Simulation summary

Ruddlesden-Popper Ba$_2$PbO$_4$ (I4/mmm); DFT (PBE); unit cell volume (14 atoms): 259.0 Å³
Ba$_2$GaSbO$_6$ (P4/mmm); r2SCAN meta-GGA; unit-cell volume (Z = 1): 132.8 Å³
ordered Sb$_2$Te$_{1.5}$Se$_{1.5}$ (Cm); r²SCAN+rVV10; conventional cell volume (20 atoms): 604.0 Å³
VMnAl (I4mm); HSE06 hybrid DFT; cell volume: 74.87 Å³; number of formula units Z: 2
KLiCuPO$_4$ (C2); HSE06 hybrid DFT; unit cell volume: 192.8 Å³; number of atoms in the cell: 16
LaPd2In5 (Immm); r2SCAN meta-GGA; volume of the unit cell: 368.2 Å³; number of atoms in the cell: 16; volume per atom: 23.01 Å³
NaCl-type LiI; DFT (PBEsol); unit-cell volume (Z = 4): 205.6 Å³
BiGaSbO$_6$ (P$\bar{3}$1c); r2SCAN meta-GGA; unit cell volume (18 atoms): 221.0 Å³; volume per atom: 12.28 Å³
Nb$_2$Se (P4/nmm); optB86b-vdW; unit-cell volume (6 atoms): 113.5 Å³; volume per atom: 18.91 Å³
ordered CoSi$_{0.5}$Ge$_{1.5}$ (Pn$\bar{3}$m); DFT-LDA; cell volume: 164.7 Å³; number of atoms in the cell: 12; volume per atom: 13.73 Å³
S$_3$O$_5$F$_6$ (P1); r²SCAN+D4; unit cell volume (14 atoms): 204.5 Å³; volume per atom: 14.61 Å³
HfZr$_3$Sb$_2$P$_2$ (P3m1); HSE06 hybrid DFT; unit cell volume: 166.5 Å³; number of formula units Z: 1; volume per atom: 20.81 Å³
K$_2$TaSbO$_6$ (Fm$\bar{3}$m); r2SCAN meta-GGA; conventional cell volume: 502.0 Å³; number of atoms in the cell: 40
YAg$_2$SnTe$_4$ (R$\bar{3}$m); r2SCAN meta-GGA; unit-cell volume (hexagonal axes): 685.9 Å³; number of atoms in the cell: 24
Sr$_3$SiS (P3m1); MACE-MPA-0 (machine-learned potential); cell volume V (Z = 1): 179.2 Å³
Mg$_3$PtPd$_2$ (P4/mmm); r²SCAN+rVV10; volume of the unit cell (6 atoms): 92.45 Å³